Compound & Symmetry & Theory & Phonon contribution to the entropy (T = 50 K) [J/(mol K)] & Phonon contribution to the entropy (T = 100 K) [J/(mol K)] & Phonon contribution to the entropy (T = 200 K) [J/(mol K)] & Phonon contribution to the entropy (T = 298 K) [J/(mol K)] & Phonon contribution to the entropy (T = 600 K) [J/(mol K)] & Phonon contribution to the entropy (T = 1000 K) [J/(mol K)] \\
\hline
Se$_4$SnSr$_3$ & Pmm2, no. 25 & r2SCAN+rVV10 & 51.2 & 140.8 & 263.2 & 339.2 & 476.8 & 578.4 \\
BrCuGaI$_3$ & P1, no. 1 & r2SCAN+rVV10 & 64.8 & 135.6 & 226.2 & 283.2 & 386.4 & 462.6 \\